According to hybrid DFT (HSE06), Sr3W2O9 (R-3c) has a formation energy from the elements of -2.69 eV/atom.
According to DFT (r2SCAN), Ba4Cu (Pm-3m, No. 221) (lattice fixed to that of Ba4Pt) has a computed E_gap of 0.00 eV.
At the DFT (r2SCAN) level, K3SbBr2F6 (C2/m, No. 12) shows an effective mass of electrons at an angle of 7° to the crystallographic c axis of 1.1 m₀, an electron effective mass along b of 1.2 m₀ and an effective mass of electrons at an angle of 7° to the normal of the (100) plane of 1.3 m₀.
At the DFT (r2SCAN) level, Y4MgIr (F-43m, No. 216) shows a formation energy from the elements of -0.45 eV/atom.
According to r2SCAN+U+rVV10, Cu2BCl6 (Ibam, No. 72) has a formation energy from the elements of -0.81 eV/atom.
According to r2SCAN+rVV10, RhIrBi6 (C2/m) has a shortest Rh–Bi bond length of 2.70 angstrom and a shortest Ir–Bi bond length of 2.71 angstrom.
According to DFT (r2SCAN), CaMg6Cu6 (Immm, No. 71) has a copper 3d occupation number per atom of 9.8 and a DOS-weighted average of E − EF over occupied Cu 3d states of -3.10 eV.
According to r2SCAN+rVV10, Ti2CuIn (P4/mmm, No. 123) has a Wulff-averaged surface energy of 1.78 J/m², a Wulff area ratio A_{hkl}/A_total for the dominant form of 39 %, an equilibrium morphology flatness of 1, a Wulff shape elongation of 1.15, a particle sphericity from the Wulff construction of 0.95 and an E_form (5 nm NP) of 0.051 eV/atom.
At the PET-OMat-S (machine-learned potential) level, a lead atom occupying a thallium lattice site (Pb_Tl) (site 2 of 2) in AuTlSb (Pna2_1, No. 33) (site fraction 1/8) shows a substitutional energy of 0.16 eV.
According to DFT (r2SCAN), RuSbP (P2_1/c, No. 14) has a DOS at the Fermi level (SOC included) of 0.52 per eV per atom.
According to BEEF-vdW, Co6TaSi4 (P-6m2, No. 187) has an average DOS within approximately ±0.4 eV of the Fermi level of 0.750 states/eV per atom.
According to DFT (r2SCAN), Al at infinite dilution in FeIr3 (Pm-3m, No. 221) (remark: it replaces Fe) has a solution enthalpy at the solid solubility limit of 0.54 eV and a solute-induced volume change of 1.1 Å³ per solute atom.
At the DFT (r2SCAN) level, Ti2Pd on c-BN(001) shows a γ_int of 2.95 J/m².
According to DFT (r2SCAN), Tl2RhW3O12 (C2/m, No. 12) has a DOS at the Fermi level (SOC included) of 0.04 per eV per atom.
At the DD-RSH-CAM level, a tellurium-site vacancy (V_Te) in CsNaTe (P4/nmm, No. 129) (remark: further charges may be stable) shows a (2+/+) double donor level above the valence band of 1.65 eV, a (2+/+) double donor level below the conduction band of 2.17 eV, a (+/0) donor level above the valence band of 2.63 eV and a (+/0) donor level below the conduction band of 1.19 eV.
At the DFT (r2SCAN) level, Sr2PdPt4Sb3 (P-4m2) shows a real part of the dielectric constant at a wavelength of 633 nm of -0.67 and an imaginary dielectric function ε2(633 nm) of 17.
According to r2SCAN+U, Cu3V4O12 (Im-3, No. 204) has a free-carrier plasma energy without interband screening of 1.96 eV, a solar absorptance αs (opaque) of 67 %, a T_lum (film thickness 10 nm) of 41 % and an avg. Im ε_inter for λ from 800 to 2500 nm of 7.9.
According to DFT (r2SCAN), PtAuZn (P2/m, No. 10) has a mean atoms-in-molecules (AIM) charge on Pt of -0.53 e, a mean atoms-in-molecules (AIM) charge on Au of -0.15 e and a mean atoms-in-molecules (AIM) charge on Zn of 0.68 e.
According to rVV10, C4H12Br6O4Ta2 (P-1) (at 1 GPa) (remark: doubtful) has a conduction-band effective mass of 4.44 m₀.
At the DFT (r2SCAN) level, Co3Ni2 (P4/mmm, No. 123) shows an isotropic aggregate VS of 3.170 km/s and a Debye temperature from elastic constants of 479.5 K.
Experiment gives RhSbTe (pyrite type) a density of 8.96 g/cm³ (298 K, X-ray density). According to DFT (r2SCAN), RhSbTe (P213) has a modulus of rigidity (G) of 72.7 GPa, a Young's modulus E of 180 GPa, a Poisson ratio (ν) of 0.24, a D_calc of 8.73 g/cm³, an inverse volume compressibility of 113 GPa and an elastic anisotropy (universal index) of 0.18.
According to perturbation theory (r2SCAN), Sn2As3P (Imm2, No. 44) (temperature: 900, bands: hse06, carriers: holes, doping: 19) has an ε∞ (AMSET input) of 14.8.
According to DFT (r2SCAN), Gd8Sn3O8 (C2/m, No. 12) has a second-order elastic constant C44 of 46.9 GPa, a second-order elastic constant C55 of 45.3 GPa, a second-order elastic constant C66 of 44.3 GPa, a second-order elastic constant C15 of 5.3 GPa, a second-order elastic constant C25 of 0.4 GPa and a second-order elastic constant C35 of -2.0 GPa.
At the DFT (r2SCAN) level, pyrochlore WO3(100) shows a surface ionization potential (IP) of 8.77 eV.